Simulation summary

Crystal; Space group; System; Method; Remark; Result; experimental value
Ni4(PO4)3; I-42d; -; r2SCAN+U, harmonic, at constant volume; -; r2SCAN+U harmonic constant-volume heat capacity at 298 K 317 J/(mol K); -
W2MnRu3; P4/mmm; -; PBEsol+DMFT; not the ground state; linear specific heat coefficient γ 23.388 mJ/(mol K²); -
trigonal HfNiAuAl (10-10) surface; P-3m1, trigonal; 3.7 Å slab; PBEsol+DMFT; -; linear specific heat coefficient γ 6.484 mJ/(mol K²); -
tetragonal dimolybdenum boride (Mo2B); I4/mcm, tetragonal; +0.5% strain applied along the [001] axis; PBEsol+DMFT; -; linear specific heat coefficient γ 5.481 mJ/(mol K²); unstrained Mo2B (I4/mcm): Sommerfeld coefficient 8.52 mJ/(mol K²)